| Crystal | Space group | System | Functional | Remark | Result | experiment |
|---|---|---|---|---|---|---|
| BaVS₃ | C222₁ | (110) slab, slab thickness = 5.7 Å | HSE06 | - | highest spin magnetic moment among all atomic sites 1.005 μ_B | - |
| CsMg₄SbTe₃ | P2₁ | - | HSE06 | - | calculated bandgap energy 2.6 eV | - |
| Rb₃TaCl₇ | P4/mbm | - | r2SCAN+rVV10 | - | E_coh (SOC) 3.76 eV atom⁻¹ | - |
| Sc₂Mg | Cmcm | - | SevenNet-l3i5 (machine-learned potential) | - | cell volume per atom 24 A^3/atom | - |
| pyrophanite (MnTiO3) | R-3 | - | PBE+D3 | D3 may have made this false | Mn spin moment 3.90 μ_B | ordered moment 4.55 μB (I, for Mn, neutron diffraction) |
| Cs₂PtI₄Br₂ | I4/mmm | - | r2SCAN+rVV10 shifted to the HSE06 gap | - | real part of the refractive index at 589 nm with the electric field perpendicular to c 3.05; refractive index along the c axis at 589 nm 2.43 | - |
| Rb3K5H8 | R-3m | - | r2SCAN | - | rms atomic displacement of rubidium per Cartesian direction at 0 K 0.058 Å; rms atomic displacement of potassium per Cartesian direction at 0 K 0.070 Å; rms atomic displacement of hydrogen per Cartesian direction at 0 K 0.174 Å | - |
| wurtzite LaN | P6₃mc | - | r2SCAN | - | stiffness coefficient c11 131 GPa; stiffness coefficient c12 101 GPa; stiffness coefficient c13 80.5 GPa; stiffness coefficient c33 81.1 GPa; stiffness coefficient c44 40.2 GPa | - |